Simulation summary

MnBO3 (space group C2/c, monoclinic), 300 K by r2SCAN+U => median speed of the phonons responsible for heat conduction along the easiest heat-flow direction 3.2 km s⁻¹, median heat-carrier lifetime in the most thermally conductive direction 5.4 ps
ordered W0.75Mo0.25Se2 (space group P-6m2, hexagonal), 600 K by r2SCAN+rVV10 => median heat-carrier speed in the least thermally conductive direction 1.3 km s⁻¹, median τph (heat carriers, lowest-κ direction) 110 ps
YbB2O4 (space group Pbcn, orthorhombic), 300 K by r2SCAN => median speed of the phonons responsible for heat conduction along the easiest heat-flow direction 4.4 km s⁻¹
yttrium aluminum selenide (YAlSe3) (space group Pm, monoclinic), 300 K by r2SCAN+rVV10 => median heat-carrier speed in the least thermally conductive direction 0.91 km s⁻¹, median τph (heat carriers, lowest-κ direction) 10 ps
EuTiO3Cl (space group C2/m, monoclinic), 300 K by r2SCAN => median heat-carrier speed in the least thermally conductive direction 1.4 km s⁻¹, median τph (heat carriers, lowest-κ direction) 10 ps
BaPb2BrF5 (space group P4/nmm, tetragonal), 300 K by r2SCAN => median heat-carrier speed in the least thermally conductive direction 1.0 km s⁻¹, median τph (heat carriers, lowest-κ direction) 7.8 ps
barium zinc hafnium sulfide (Ba2ZnHfS5) (space group Cmc21, orthorhombic), 600 K by r2SCAN+rVV10 => median heat-carrier speed in the least thermally conductive direction 1.7 km s⁻¹, median τph (heat carriers, lowest-κ direction) 13 ps
EuBi2O4I (space group P4/mmm, tetragonal), 600 K by r2SCAN => median heat-carrier speed in the least thermally conductive direction 1.5 km s⁻¹, median τph (heat carriers, lowest-κ direction) 18 ps
mercury phosphide (HgP2) (space group Pna21, orthorhombic), 300 K by r2SCAN => median vg (heat carriers) 1.8 km s⁻¹
RhSiTe3 (space group R-3), at 300 K by r2SCAN+rVV10 => median speed of the phonons responsible for heat conduction along the easiest heat-flow direction 2.1 km s⁻¹, median heat-carrier lifetime in the most thermally conductive direction 54 ps
discandium carbide (space group P-3m1, trigonal), 600 K by r2SCAN => median heat-carrier speed in the least thermally conductive direction 4.4 km s⁻¹, median τph (heat carriers, lowest-κ direction) 17 ps
tetragonal TlInTe2 (space group I4/mcm), at 300 K by r2SCAN+rVV10 => median heat-carrier speed in the least thermally conductive direction 0.87 km s⁻¹, median τph (heat carriers, lowest-κ direction) 8.1 ps